Crystal, Space group, System, Functional, Result
Pb3SnTe4 (210) surface, Pm-3m, "top layer Pb2Te2, then PbSnTe2, from the bulk band edges", HSE06, surface electron affinity 3.64 eV
Y2PTe, R-3m, -, r2SCAN+rVV10, elastic constant (C11) 145 GPa; elastic constant (C12) 37.6 GPa; elastic constant (C13) 53.4 GPa; elastic constant (C33) 131 GPa; elastic constant (C44) 65.5 GPa; elastic constant (C14) 21.9 GPa